Computed values

Crystal	Method	Smallest cross-interface atomic separation [Å]
film of Fd-3m MgCu2(111) on Fm-3m PbS(111)	r2SCAN+rVV10	2.22